Within RPBE, Co₃Fe₅(110) surface (space group Im3̄m, No. 229) is found to have a DFT-RPBE adsorption energy E_ads of O of -0.51 eV, a DFT-RPBE adsorption energy E_ads of C of 1.68 eV and a difference in energy of adsorption (C minus O) at the GGA-RPBE level of 2.18 eV.